Simulation summary

RePd2 (Cmcm) by HSE06 => calculated band gap 0.0 eV